First-principles data

## Y₂InGa₉ (P4/mmm)
r2SCAN meta-GGA results
cell volume V (12 atoms): 234.8 Å³
volume per atom: 19.57 Å³